SnPbGe2 [Pmc21], +0.8% biaxial strain in the (001) plane
functional: r²SCAN
lattice constant a: 4.427 Å
lattice constant b: 7.680 Å
lattice constant c: 7.211 Å
density: 6.382 g/cm³
mean distance to the nearest neighbour: 2.688 Å
shortest distance from Sn to its first shell of neighbours: 2.666 Å

Co₃Fe₅ [P4/mmm, No. 123]
functional: r²SCAN
mean Bader basin volume (Fe): 11.2 Å³
mean Bader basin volume (Co): 11.9 Å³